DFT results

## hexagonal SnRbP (P6$_{3}$mc, No. 186)
full matrix elements in PBEsol, on HSE06's bands results
hole mobility calculated with full matrix elements: 94 cm2/V·s

## orthorhombic Mo$_{2}$W (Fmmm, No. 69), in the unit cell of NbMo$_{2}$
r2SCAN results
average DOS within approximately ±0.2 eV of the Fermi level: 0.534 states/eV per atom
⟨v$_{F}$⟩: 7.206 10⁵ m/s

## orthorhombic MnCs$_{2}$Po$_{2}$ (Ibam, No. 72)
r2SCAN+rVV10 results
V$_{zz}$ at the Cs nucleus: -2.85 ×10²¹ V/m²
EFG asymmetry parameter η at the Cs site: 0.42
unsigned quadrupole coupling constant (QCC) of Cs: 0.237 MHz
highest NQR transition frequency for Cs: 0.050 MHz
V$_{zz}$ at the Mn nucleus: -0.94 ×10²¹ V/m²
EFG asymmetry parameter η at the Mn site: 0.91

## tetragonal BiSc$_{4}$Sb$_{3}$ (I4/mmm, No. 139)
r2SCAN+rVV10 results
V$_{zz}$ at the Bi nucleus: 3.11 ×10²¹ V/m²
EFG asymmetry parameter η at the Bi site: 0.00
unsigned quadrupole coupling constant (QCC) of Bi: 31.8 MHz
highest NQR transition frequency for Bi: 5.30 MHz

## orthorhombic PtLi$_{2}$TeO$_{6}$ (Pnn2, No. 34)
HSE06 results
calculated electronic band gap: 3.49 eV

## monoclinic V$_{2}$NbSr$_{3}$O$_{9}$ (P2, No. 3)
r2SCAN+U results
pressure derivative of the band gap: -10.5 meV/GPa
calculated slope of E$_{g}$ versus the natural logarithm of volume: 1.82 eV
calculated change in the smallest direct energy gap per unit volumetric strain: 1.82 eV
slope of ln(magnetic moment) vs. ln(volume): 0.52
inverse volume compressibility: 174 GPa

## monoclinic Sn$_{3}$InSr$_{3}$ (C2/m, No. 12)
r2SCAN results
modulus of rigidity (G): 18.7 GPa
Young's modulus of elasticity: 47.9 GPa
Poisson's coefficient ν: 0.28
D$_{calc}$: 5.27 g cm⁻³
inverse volume compressibility: 36.6 GPa
universal anisotropy: 1.0

## rhombohedral Pt$_{3}$Mg$_{2}$As (R$\bar{3}$m, No. 166), in the unit cell of Mg$_{2}$Ni$_{3}$As
r2SCAN results
remark: without LO-TO splitting
ω$_{max}$(Γ): 446 cm⁻¹

## rhombohedral IrFe$_{6}$Ge (R$\bar{3}$m, No. 166)
r2SCAN results
distance between nearest iron atoms: 2.50 Å
nearest-neighbour Fe–Ge distance: 2.53 Å
nearest-neighbour Fe–Ir distance: 2.53 Å

## Fm-3m Pt(100) on P4/nmm NdSF(001)
r2SCAN+rVV10 results
minimum interfacial distance: 2.39 Å
potential step due to the interface dipole: 0.952 eV

## Ba6BiS2I3 (C2/m)
r2SCAN+rVV10 results
V$_{zz}$ at the Bi nucleus: 7.43 ×10²¹ V/m²
EFG asymmetry parameter η at the Bi site: 0.05
unsigned quadrupole coupling constant (QCC) of Bi: 75.8 MHz
highest NQR transition frequency for Bi: 12.6 MHz
V$_{zz}$ at the S nucleus: 0.92 ×10²¹ V/m²
EFG asymmetry parameter η at the S site: 0.14

## PbZn2CdSe2Te2 (Cm)
HISS results
orientationally averaged effective hole mass (harmonic average): 0.554 m_0

## tetragonal Co$_{2}$YBP (I4mm, No. 107)
r2SCAN results
abs. cross section per particle volume (small sphere in water, 400–700 nm): 17 μm²/μm³
abs. cross section per particle volume (small sphere in water, 700–1350 nm): 7.0 μm²/μm³

## monoclinic ordered CsAgSe$_{0.5}$S$_{0.5}$ (P2$_{1}$/m, No. 11)
r2SCAN+rVV10 results
ΔE$_{hull}$: 28 meV/atom
cohesion energy: 3.06 eV per atom
D$_{calc}$: 4.09 g cm⁻³

## tetragonal tristrontium aluminate (I4/mmm, No. 139)
r2SCAN results
magnetization M: 0.00 μ_B/atom

## CaGeWO6 (P-31c), at 300 K
r2SCAN results
lattice thermal conductivity along the a axis: 6.1 W/m-K
lattice thermal conductivity along [010]: 6.1 W/m-K
lattice part of the thermal conductivity along c: 3.0 W/m-K

## Co4MnS8 (C2/m), at 600 K
r2SCAN results
median group velocity of heat-carrying phonons along the direction of lowest thermal conductivity: 1.6 km s⁻¹
median τ of heat-carrying phonons along the direction of lowest κ: 8.5 ps

## orthorhombic tin(II) oxide carbodiimide (Pccn, No. 56), native O interstitial
HSE06 results
remark: further charges may be stable
(2-/0) defect level above the top of the valence band: 0.83 eV
(2-/0) defect level below the bottom of the conduction band: 1.17 eV

## TlTaSe3 (Pnma)
r2SCAN+rVV10 results
stiffness matrix element C$_{11}$: 42.5 GPa
stiffness matrix element C$_{12}$: 22.5 GPa
stiffness matrix element C$_{13}$: 30.1 GPa
stiffness matrix element C$_{22}$: 104 GPa
stiffness matrix element C$_{23}$: 17.5 GPa
stiffness matrix element C$_{33}$: 46.9 GPa

## TiSi/Si(110) interface, with Hf segregated at the interface
r2SCAN results
interfacial energy: 1.00 J m-2

## tetragonal RhNi$_{2}$Ti (P4/mmm, No. 123), (101) slab
r2SCAN results
E$_{surf}$: 2.69 J m-2

## Nb2AlW12 (I4/m)
r2SCAN+SOC results
average DOS within approximately ±0.4 eV of the Fermi level: 0.512 states/eV per atom
mixing energy relative to AlW$_{4}$ and NbW$_{4}$ in the I4/m structure: 23.04 meV/atom

## tetragonal FeTlKRbO$_{4}$ (I$\bar{4}$, No. 82)
PBEsol+U results
remark: not the ground state
magnetization M: 0.62 μ_B/atom

## ZrP2O7 (Pa-3), electrons
HSE06 + spin-orbit coupling results
Seebeck coefficient S at T = 900 K and doping concentration 1e+18 cm⁻³: -735 μV K⁻¹
Seebeck coefficient S at T = 900 K and doping concentration 1e+19 cm⁻³: -537 μV K⁻¹
Seebeck coefficient S at T = 900 K and doping concentration 1e+20 cm⁻³: -339 μV K⁻¹
Seebeck coefficient S at T = 900 K and doping concentration 1e+21 cm⁻³: -148 μV K⁻¹

## monoclinic NiFeP$_{6}$ (C2/m, No. 12)
r2SCAN results
incompressibility: 150 GPa

## cubic magnesium thioaluminate (Fd$\bar{3}$m, No. 227)
r2SCAN results
vibrational free energy F$_{vib}$ at T = 50 K: 50 meV/atom
vibrational free energy F$_{vib}$ at T = 100 K: 49 meV/atom
vibrational free energy F$_{vib}$ at T = 200 K: 39 meV/atom
vibrational free energy F$_{vib}$ at T = 298 K: 20 meV/atom
vibrational free energy F$_{vib}$ at T = 600 K: -77 meV/atom
vibrational free energy F$_{vib}$ at T = 1000 K: -264 meV/atom

## P-3m1 PtSe2(0001) on Fm-3m BaSe(100)
r2SCAN+rVV10 results
remark: this method failed a lab check: work of separation
ideal work of separation: 0.431 J m-2

## monoclinic MnSrSi$_{2}$O$_{6}$ (C2/c, No. 15), T = 300 K
r2SCAN+U results
third-order anharmonic force in classically sampled thermal configurations as a percent of the harmonic force: 14
percentage of the inverse lifetime of heat-carrying phonons due to four-phonon collisions: 7
percentage of κ$_{lat}$ carried by phonon coherences: 10

## monoclinic AlLaPAs (Cm, No. 8)
SCAN+rVV10 results
V/N: 25.9 Å³/atom

## Al$_{x}$Ga$_{1-x}$N (x = 0.8125)/Al$_{x}$Ga$_{1-x}$N (x = 0.9375) heterojunction, pseudomorphic on AlN(0001)
HSE06 + spin-orbit coupling results
E$_{c}$(Al$_{0.9375}$Ga$_{0.0625}$N) - E$_{c}$(Al$_{0.8125}$Ga$_{0.1875}$N): 0.245 eV
calculated energy gap of Al$_{0.8125}$Ga$_{0.1875}$N: 5.180 eV
calculated energy gap of Al$_{0.9375}$Ga$_{0.0625}$N: 5.474 eV

## monoclinic Sn$_{3}$RhCa$_{3}$ (C2/m, No. 12)
r2SCAN results
D$_{calc}$: 5.13 g cm⁻³
energy relative to the most stable decomposition products: 2 meV/atom
cohesion energy: 3.82 eV per atom
total DOS at the Fermi energy: 0.45 per eV per atom

## InNbO4 (Pnc2), at 300 K
r2SCAN results
upper cut-off frequency enclosing 50% of the integrated spectral thermal conductivity κ(ω): 68 cm⁻¹
upper cut-off frequency enclosing 90% of the integrated spectral thermal conductivity κ(ω): 174 cm⁻¹